[r²SCAN] PtTaGe (space group Pnma, #62): states at the Fermi level = 0.45 per eV per atom
[r²SCAN] CuS (space group F4̄3m, #216): absorption of a small sphere in water (400 to 700 nm) = 63 μm²/μm³, absorption of a small sphere in water (700 to 1350 nm) = 2.8 μm²/μm³
[GGA-PBEsol] Ca₂SrBaAs₂O (space group I4mm, #107) (remark: doubtful): mean electronic relative permittivity = 8.713, long-wavelength refractive index (mean over directions) = 2.952
[HSE] SnGeP₂ (space group I4̄2d, #122): volume = 22.5 Å³ per atom
[r²SCAN] ScGd₃O₆ (space group Cmc2₁, #36) (remark: the magnetic order is undecided): largest atomic moment = 6.86 μB, magnetisation = 0.00 T, lead of parallel spins over the best other order = -4 meV per magnetic atom
[r²SCAN] Sn₂MnSc₂ (space group C2/m, #12): largest spin moment within a sphere = 3.72 μB
[r²SCAN] In₃Pd₂RhY₃ (space group P6̄2m, #189): volume = 21.6 Å³ per atom
[r²SCAN] CaPd2Ga (space group P63/mmc): field gradient Vzz (Ca) = -2.65 ×10²¹ V/m², field gradient's asymmetry (Ca) = 0.00, quadrupole coupling size (Ca) = 2.61 MHz, highest NQR line (Ca) = 0.559 MHz, field gradient Vzz (Pd) = 3.43 ×10²¹ V/m², field gradient's asymmetry (Pd) = 0.00
[PET-OMAD-S (machine-learned potential)] Nb₂ScLuSi₂ (space group Ima2, #46): formation energy = -0.67 eV per atom
[r2SCAN+rVV10] Bi₃Ba₆O₂ (space group I4/mmm, #139): elastic constant (C11) = 46.7 GPa, elastic constant (C12) = 34.0 GPa, elastic constant (C13) = 22.1 GPa, elastic constant (C33) = 60.5 GPa, elastic constant (C44) = 12.6 GPa, elastic constant (C66) = 26.4 GPa
[r²SCAN] Sn₂In₃IrCa₃ (space group P6̄2m, #189): absorption of a small sphere in water (400 to 700 nm) = 16 μm²/μm³, absorption of a small sphere in water (700 to 1350 nm) = 4.7 μm²/μm³
[r2SCAN+rVV10] BaN (space group C2/m, #12): formation energy = -0.69 eV per atom